Simulation summary

At the hybrid DFT (HSE06) level, the zinc lead tin telluride ZnPb2SnTe4 (P2/m, No. 10) shows a cell volume V (Z = 1) of 248.4 Å³.
At the hybrid DFT (HSE06) level, BaSrCaFeSe6 (F-43m, No. 216) shows a cell volume V of 1106 Å³, a number of atoms in the cell of 40 and a volume per atom of 27.65 Å³.
According to DFT (r2SCAN), La2Cu5Zn (Cmcm) has a cell volume V of 594.6 Å³, a number of formula units Z of 4 and a volume per atom of 18.58 Å³.
At the r2SCANh level, TlAg8Cu8Al15S32 (P-4, No. 81) shows a cell volume V (Z = 1) of 1276 Å³.
At the MACE-MPA-0 (machine-learned potential) level, Cd3S2Se (P-3m1, No. 164) shows a cell volume V (6 atoms) of 130.8 Å³.
At the r2SCAN+rVV10 level, CdSnO2(OH)2 (C2/m, No. 12) shows a cell volume V of 177.3 Å³ and a number of atoms in the cell of 16.
According to r2SCAN+rVV10, C18H12F4 (P-1, No. 2) has a cell volume V of 331.2 Å³ and a number of formula units Z of 1.
At the hybrid DFT (HSE06) level, intermetallic SrCuPb (P6_3/mmc, No. 194) (remark: doubtful: it relaxed to a cell whose proportions differ from the given one's by over 8%) shows a cell volume V (Z = 2) of 170.5 Å³ and a volume per atom of 28.42 Å³.
At the DFT (PBE) level, Hf4CuSi4 (C2/m) shows a cell volume V of 298.4 Å³ and a number of formula units Z of 2.
According to DFT (r2SCAN), Ga2GeTe (I-42d) has a cell volume V of 424.3 Å³ and a number of atoms in the cell of 16.
At the DFT (r2SCAN) level, Bi-II shows a cell volume V (4 atoms) of 135.0 Å³.
At the DFT (r2SCAN) level, intermetallic NbAl (Cmmm, No. 65) shows a cell volume V of 66.68 Å³ and a number of atoms in the cell of 4.
At the AM05 level, SrPt4Sn (F-43m) shows a cell volume V (24 atoms) of 445.4 Å³.
At the DFT (r2SCAN) level, intermetallic CuAu8Zn2 (C2/m, No. 12) shows a cell volume V (Z = 2) of 360.8 Å³.
At the vdW-DF3-opt2 level, GeSi5 (I-4m2) shows a cell volume V (Z = 2) of 248.4 Å³.
At the DFT (r2SCAN) level, intermetallic AcCdGa3 (I-4m2, No. 119) shows a cell volume V (Z = 2) of 226.0 Å³.